| Crystal | Space group | System | Method | Remark | Result |
|---|---|---|---|---|---|
| HfIr$_{2}$Cu | P4/mmm, tetragonal | - | DFT-r2SCAN | - | formation energy -0.64 eV per atom |
| Al$_{6}$C$_{3}$N$_{2}$ | R-3m, rhombohedral | - | DFT-r2SCAN | - | absorption of a small sphere in water (400 to 700 nm) 1.3 μm²/μm³; absorption of a small sphere in water (700 to 1350 nm) 0.28 μm²/μm³ |
| CoRu$_{2}$B$_{2}$ | P4/mbm, tetragonal | - | DFT-r2SCAN | - | volume 9.6 Å³ per atom |
| orthorhombic κ-Ga$_{2}$O$_{3}$ | - | - | DFT-r2SCAN | signs depend on the cell's orientation | electrons' part of the Pockels coefficient (r51) 0.06 pm/V; electrons' part of the Pockels coefficient (r42) 0.06 pm/V; electrons' part of the Pockels coefficient (r23) 0.06 pm/V; electrons' part of the Pockels coefficient (r13) 0.06 pm/V; electrons' part of the Pockels coefficient (r33) -0.11 pm/V |
| AgCuAl$_{2}$S$_{4}$ | I-42m, tetragonal | at 15 GPa | DFT-HSE06 | - | computed band gap 2.95 eV |
| MgZr$_{2}$Ni$_{9}$ | P4/mmm, tetragonal | - | r2SCAN + SOC | - | spin magnetisation 0.09 T |
| TaZrMoP$_{3}$ | R3, rhombohedral | - | DFT-PBEsol | - | lowest optical phonon at the zone centre (negative if imaginary) 161.8 cm⁻¹ |
| V$_{6}$MnAl | Amm2, orthorhombic | - | DFT-r2SCAN | - | resistivity times mean free path along worst axis 16.1 ×10⁻¹⁶ Ω m²; spin polarisation of current -22 % |
| Mn$_{3}$O$_{5}$F | C2/m, monoclinic | - | r2SCAN+U | - | mean Bader charge (Mn) 2.01 e; mean Bader charge (O) -1.06 e; mean Bader charge (F) -0.74 e |
| KNaSmTaO$_{5}$ | P4/nmm, tetragonal | $\mathrm{V_{O}}$ center, 8j site at (0.02, 0.02, 0.67) | r2SCAN with HSE06 band edges | further charges may be stable | unpaired electrons (charge +2) 0.00; unpaired electrons (charge +1) 1; unpaired electrons (charge 0) 0.00 |
| ZrCoGa$_{5}$ | P4/mmm, tetragonal | - | DFT-PBEsol | - | volume 15.6 Å³ per atom |
| Cu2Ga2Te3S | C2 | holes | HSE06 + SOC | - | Seebeck coefficient at 900 K (doping 1e+18 per cm³) 634 μV/K; Seebeck coefficient at 900 K (doping 1e+19 per cm³) 438 μV/K; Seebeck coefficient at 900 K (doping 1e+20 per cm³) 250 μV/K; Seebeck coefficient at 900 K (doping 1e+21 per cm³) 110 μV/K |